First-principles data

Task: estimate the DFT-r2SCAN result for Sn15Os3O14 (Cm).
Answer: occupation n_5s per Sn atom 1.2, barycentre of the filled part of the Sn 5s band referenced to the valence band edge E_v -6.08 eV, occupation n_5p per Sn atom 1.6, barycentre of the filled part of the Sn 5p band referenced to the valence band edge E_v -3.42 eV, occupation n_5d per Os atom 7.4 and barycentre of the filled part of the Os 5d band referenced to the valence band edge E_v -1.51 eV

Task: estimate the DFT-r2SCAN result for VRhPtZn (P4mm).
Answer: occupation n_3d per V atom 3.8, centre of gravity of the occupied V 3d states with respect to the Fermi energy -2.35 eV, occupation n_4d per Rh atom 8.4, centre of gravity of the occupied Rh 4d states with respect to the Fermi energy -2.98 eV, occupation n_5d per Pt atom 9.1 and centre of gravity of the occupied Pt 5d states with respect to the Fermi energy -3.96 eV

Task: estimate the DFT-r2SCAN result for RhH (Fm-3m).
Answer: occupation n_4d per Rh atom 8.3, centre of gravity of the occupied Rh 4d states with respect to the Fermi energy -2.82 eV, occupation n_1s per H atom 1.0 and centre of gravity of the occupied H 1s states with respect to the Fermi energy -7.95 eV

Task: estimate the DFT-r2SCAN result for Sc4GeSbTe2 (P2/m).
Answer: occupation n_5s per Sb atom 1.6, centre of gravity of the occupied Sb 5s states with respect to the Fermi energy -10.00 eV, occupation n_5p per Sb atom 4.0, centre of gravity of the occupied Sb 5p states with respect to the Fermi energy -3.01 eV, occupation n_5s per Te atom 1.7 and centre of gravity of the occupied Te 5s states with respect to the Fermi energy -12.37 eV

Task: estimate the r2SCAN+rVV10 result for Ag4HfTe4 (I-42m).
Answer: occupation n_5p per Te atom 4.6 and barycentre of the filled part of the Te 5p band referenced to the valence band edge E_v -2.55 eV

Task: estimate the DFT-r2SCAN result for BaLaCuO3 (Cmcm).
Answer: occupation n_3d per Cu atom 9.5, barycentre of the filled part of the Cu 3d band referenced to the valence band edge E_v -1.62 eV, occupation n_2p per O atom 5.0 and barycentre of the filled part of the O 2p band referenced to the valence band edge E_v -2.34 eV

Task: estimate the DFT-r2SCAN result for Sc4Ru2CuZn (R-3m).
Answer: occupation n_3d per Sc atom 1.9, centre of gravity of the occupied Sc 3d states with respect to the Fermi energy -1.98 eV, occupation n_4d per Ru atom 7.6, centre of gravity of the occupied Ru 4d states with respect to the Fermi energy -2.04 eV, occupation n_3d per Cu atom 9.7 and centre of gravity of the occupied Cu 3d states with respect to the Fermi energy -3.46 eV

Task: estimate the DFT-r2SCAN result for LaSbO2Se (Cmcm).
Answer: occupation n_5p per Sb atom 1.6, barycentre of the filled part of the Sb 5p band referenced to the valence band edge E_v -4.26 eV, occupation n_2p per O atom 4.9, barycentre of the filled part of the O 2p band referenced to the valence band edge E_v -3.79 eV, occupation n_4p per Se atom 4.7 and barycentre of the filled part of the Se 4p band referenced to the valence band edge E_v -1.03 eV

Task: estimate the DFT-r2SCAN result for Ni3CuGa2 (P-3m1).
Answer: occupation n_3d per Ni atom 8.9, centre of gravity of the occupied Ni 3d states with respect to the Fermi energy -2.01 eV, occupation n_3d per Cu atom 9.7, centre of gravity of the occupied Cu 3d states with respect to the Fermi energy -3.13 eV, occupation n_4s per Ga atom 1.2 and centre of gravity of the occupied Ga 4s states with respect to the Fermi energy -7.73 eV

Task: estimate the DFT-r2SCAN result for VPtGa (P2_1/m).
Answer: occupation n_3d per V atom 3.9, centre of gravity of the occupied V 3d states with respect to the Fermi energy -1.72 eV, occupation n_5d per Pt atom 8.9, centre of gravity of the occupied Pt 5d states with respect to the Fermi energy -3.85 eV, occupation n_4s per Ga atom 1.2 and centre of gravity of the occupied Ga 4s states with respect to the Fermi energy -7.27 eV

Q: What does DFT-r2SCAN give for Lu(SeO3)Cl (Pnma)?
A: The occupation n_3p per Cl atom is 5.5, the barycentre of the filled part of the Cl 3p band referenced to the valence band edge E_v is -1.24 eV, the occupation n_2p per O atom is 4.9 and the barycentre of the filled part of the O 2p band referenced to the valence band edge E_v is -2.52 eV.

Task: estimate the r2SCAN+U result for K2NiMo2O8 (Cmce).
Answer: occupation n_2p per O atom 4.9 and barycentre of the filled part of the O 2p band referenced to the valence band edge E_v -2.19 eV

Task: estimate the DFT-r2SCAN result for Ag6ZnIn (R-3).
Answer: occupation n_4d per Ag atom 9.9, centre of gravity of the occupied Ag 4d states with respect to the Fermi energy -4.91 eV, occupation n_3d per Zn atom 10, centre of gravity of the occupied Zn 3d states with respect to the Fermi energy -7.49 eV, occupation n_5s per In atom 1.5 and centre of gravity of the occupied In 5s states with respect to the Fermi energy -5.76 eV

Task: estimate the r2SCAN+rVV10 result for Tl2MgSn2S6 (C2/m).
Answer: occupation n_3p per S atom 4.7 and barycentre of the filled part of the S 3p band referenced to the valence band edge E_v -2.47 eV

Q: What does DFT-r2SCAN give for Ba(IO3)2·H2O (C2/c)?
A: The occupation n_2p per O atom is 5.0 and the barycentre of the filled part of the O 2p band referenced to the valence band edge E_v is -1.88 eV.

Task: estimate the r2SCAN+U result for CrUO4 (Pbcn).
Answer: occupation n_2p per O atom 4.7 and barycentre of the filled part of the O 2p band referenced to the valence band edge E_v -3.40 eV

Task: estimate the DFT-r2SCAN result for MgCo3Al2 (P4/mmm).
Answer: occupation n_3d per Co atom 8.1, centre of gravity of the occupied Co 3d states with respect to the Fermi energy -1.52 eV, occupation n_3p per Al atom 2.4 and centre of gravity of the occupied Al 3p states with respect to the Fermi energy -3.93 eV

Q: What does DFT-r2SCAN give for Sc4RhGa12 (Im-3m)?
A: The occupation n_4p per Ga atom is 2.1 and the centre of gravity of the occupied Ga 4p states with respect to the Fermi energy is -3.72 eV.

Task: estimate the DFT-r2SCAN result for Y2Au3Sn (Pmm2).
Answer: occupation n_5p per Sn atom 3.1 and centre of gravity of the occupied Sn 5p states with respect to the Fermi energy -3.05 eV

Task: estimate the DFT-r2SCAN result for Ca2Zn12Ga5 (R-3m).
Answer: occupation n_3d per Zn atom 10, centre of gravity of the occupied Zn 3d states with respect to the Fermi energy -8.00 eV, occupation n_4s per Ga atom 1.4, centre of gravity of the occupied Ga 4s states with respect to the Fermi energy -6.86 eV, occupation n_4p per Ga atom 3.0 and centre of gravity of the occupied Ga 4p states with respect to the Fermi energy -4.18 eV

Task: estimate the DFT-r2SCAN result for AgZn (I4_1/amd).
Answer: occupation n_4d per Ag atom 9.9, centre of gravity of the occupied Ag 4d states with respect to the Fermi energy -5.33 eV, occupation n_3d per Zn atom 10 and centre of gravity of the occupied Zn 3d states with respect to the Fermi energy -7.75 eV

Task: estimate the DFT-r2SCAN result for Y6NiS5 (C2/m).
Answer: occupation n_4d per Y atom 2.1, occupation n_3d per Ni atom 8.8, centre of gravity of the occupied Ni 3d states with respect to the Fermi energy -2.05 eV, occupation n_3p per S atom 4.7 and centre of gravity of the occupied S 3p states with respect to the Fermi energy -5.05 eV

Q: What does DFT-r2SCAN give for Li2SrPbO4 (I-42m)?
A: The occupation n_6s per Pb atom is 1.0, the barycentre of the filled part of the Pb 6s band referenced to the valence band edge E_v is -6.13 eV, the occupation n_6p per Pb atom is 1.0, the barycentre of the filled part of the Pb 6p band referenced to the valence band edge E_v is -2.42 eV, the occupation n_2p per O atom is 5.1 and the barycentre of the filled part of the O 2p band referenced to the valence band edge E_v is -1.16 eV.

Q: What does DFT-r2SCAN give for Hf3NiIr2Ga2Al (Amm2)?
A: The occupation n_5d per Hf atom is 3.0, the centre of gravity of the occupied Hf 5d states with respect to the Fermi energy is -2.93 eV, the occupation n_3d per Ni atom is 8.8, the centre of gravity of the occupied Ni 3d states with respect to the Fermi energy is -2.13 eV, the occupation n_5d per Ir atom is 7.9 and the centre of gravity of the occupied Ir 5d states with respect to the Fermi energy is -3.34 eV.